Calculated properties

Crystal, Space group, System, Method, Work function [eV]
Mg2RhBeB5, Pbam, (011) surface, r2SCAN, 4.39
TaNbSi, -, "thin (110)-oriented layer, film thickness ca. 9 Å, Miller indices {112} referred to the underlying tetragonal lattice", AM05, 3.70